First-principles data

| crystal | symmetry | case | method | remark | result |
|---|---|---|---|---|---|
| HgP2 | Pna21 | (100) surface | r²SCAN | - | γ_surf 0.38 J/m^2 |
| Mg2Zn3Zr | P4/mmm | - | r²SCAN | - | R at λ = 450 nm 61 %; R at λ = 550 nm 59 %; R at λ = 633 nm 62 %; R at λ = 650 nm 62 % |
| NiRh4Zn2Ge | P4/mmm | - | r²SCAN | metallic, and in good metals electrons carry most of the heat | ratio of bulk modulus to shear modulus 2.35; longitudinal sound velocity v_L 5.61 km/s; transverse sound velocity 2.92 km/s; mean sound velocity v_m 3.27 km/s; Debye temperature T_D 413 K; lower limit of lattice thermal conductivity 1.1 W/m·K |
| BCsGaHO9P2 | P2_1/c | - | r²SCAN | - | magnitude of C_Q(Ga) 9.05 MHz; highest Ga NQR frequency 4.83 MHz; main component V_zz of the EFG tensor at H 4.39 ×10²¹ V/m²; quadrupole asymmetry parameter for hydrogen 0.06; magnitude of C_Q(H) 0.303 MHz; highest H NQR frequency 0.232 MHz |
| C3HfNb2 | P-3m1 | - | Ziman's formula (on r²SCAN's electron-phonon coupling, with PBEsol's spin-orbit correction) | - | phonon-limited TCR at 300 K (r2SCAN, including any SOC correction) 0.422 % per K |
| B4HfZr | Immm | - | r²SCAN | - | color coordinate L* 77; a* (CIELAB colour) 0.00; b* 1; CIELAB chroma 1 |
| AlPt2SiSr | I-4m2 | - | PBEsol | - | room-temperature resistivity 16.8 μΩ cm |
| GeSi5 | Imm2 | -1.5% uniaxial strain along [010] | PBEsol | - | frequency of the lowest Γ-point optical mode (negative values denote imaginary frequencies) 109.9 cm-1 |
| AgAlSSe | Cc | sulfur on the aluminum site | r²SCAN with HSE06 band edges | - | unpaired-electron count n_unp at a net charge of +1 0.00; unpaired-electron count n_unp at a net charge of 0 1; unpaired-electron count n_unp at a net charge of -1 0.00; unpaired-electron count n_unp at a net charge of -2 1; unpaired-electron count n_unp at a net charge of -3 0.00 |
| C20H20I2N8 | P-1 | - | r²SCAN+rVV10 | - | main component V_zz of the EFG tensor at I 133 ×10²¹ V/m²; quadrupole asymmetry parameter for iodine 0.01; magnitude of C_Q(I) 2219 MHz; highest I NQR frequency 666 MHz |
| rock-salt HoAs(100)/cubic CaS(100) | - | - | r²SCAN+rVV10 | this method failed a lab check: work of separation | W_sep 1.46 J/m^2 |
| CF2N2Sr2 | P-3m1 | +0.5% uniaxial strain along [1-100] | PBEsol | - | strain energy 0.090 meV atom⁻¹; longitudinal stress in uniaxial tension (+) or compression (−) 0.351 GPa |
| SrSn5Te6 | C2/m | Al substituting for Sn (site 3 of 3), 1 in 15 | r²SCAN | - | mean dopant-site bond length (CN = 6) 3.015 angstrom |
| rubidium beryllium fluoroborate | R-3c | at 300 K | r²SCAN | - | median mean free path of heat-carrying phonons 4.8 nm; v_median of heat-carrying phonons 3.7 km/s; median τ of heat-carrying phonons 1.2 ps |
| FrLuS2 | P6_3/mmc | hafnium dopant on a lutetium site, 1 in 8 | PBEsol | - | lattice constant a 3.933 angstrom; c 16.09 angstrom; mean dopant-site bond length (CN = 6) 2.596 angstrom; volume change per atom -1.680 % |
| vanadia | Cc | titanium dopant on a vanadium site, site 4a at 0.2 0.27 0.71 | r²SCAN with HSE06 band edges | further charges may be stable | zero-phonon energy for electron capture at a centre of charge 0 1.87 eV; relaxation energy for electron capture in charge state 0 1.26 eV; mean phonon energy ħω for electron capture at q = 0 71 meV; lower limit on the Huang–Rhys factor for electron capture by a center of charge 0 17.7 |
| Zr6CoZn | I4/mmm | - | r²SCAN | - | d(log moment)/d(log volume) 0.89; modulus of hydrostatic compression 103 GPa |
| Al4GaN3P2 | C2 | - | SevenNet-l3i5 (machine-learned potential) | - | V/N 13.9 Å³ per atom |
| KAgPS3 | C2/m | - | r²SCAN+rVV10 | - | V/N 23.6 Å³ per atom |
| CdMgS4Zn2 | P-42m | - | PBEsol | without LO-TO splitting | maximum zone-center phonon frequency (no LO-TO splitting) 356 cm-1 |
| Br7Fe2Tl2 | Cm | - | r²SCAN+U+rVV10 | - | energy above hull (E_hull) 88 meV atom⁻¹; density 4.62 g/cc; ΔH_f (incl. SOC) -0.715 eV/atom |
| cubic BaNbO3(100)/TaN(11-20) [P-62m] | - | - | r²SCAN+rVV10 | - | d_min (film–substrate) 2.02 angstrom |
| Ga2LaPd | R-3m | - | r²SCAN | - | mean net atomic charge of La from Bader analysis 1.47 e; mean net atomic charge of Pd from Bader analysis -0.98 e; mean net atomic charge of Ga from Bader analysis -0.24 e |
| Sc3Se2Si(110) | C2/c | terminated by Sc over Se and, on the other side, terminated by Se over Sc | r²SCAN | - | mean surface energy γ 1.03 J/m^2; azimuthally averaged mean surface stress (tensile > 0) 0.4 N/m |